First-principles data

Formula	Space group	System	Method	Result
Y4GeTe3	I4/mmm	-	r²SCAN+rVV10	nearest-neighbour Y–Ge distance 2.83 Å; nearest-neighbour Y–Te distance 3.03 Å
Co14FeGe	P4/mmm	neutral Co monovacancy (VCo) (site 2 of 5), 32 atoms per supercell	PBEsol+DMFT	largest persistent d-electron local moment in the paramagnet 1.848 μ_B; maximum short-time (τ = 0) d-shell moment 2.402 μ_B
AuAsN2	I-42d	-	r2SCAN	net spin moment 0.00 μB per atom
SrCa(OH)2Cl2	P3m1	-	r2SCAN	electron effective mass 0.43 m₀